Computed values

r2SCAN meta-GGA run on C2FeY2 (C2/m, #12) (remark: doubtful) finished: volume of the unit cell (Z = 4) = 317.7 Å³
r2SCAN0 run on ABW-type AlCsO4Si finished: conventional cell volume (Z = 4) = 452.5 Å³, volume per atom = 16.16 Å³
r2SCANh run on PRbSe6 (Pca2_1, #29) finished: unit cell volume = 979.5 Å³, number of formula units Z = 4
r2SCAN+rVV10 run on B2O5Si (R32, #155) finished: unit cell volume (hexagonal axes, 72 atoms) = 1037 Å³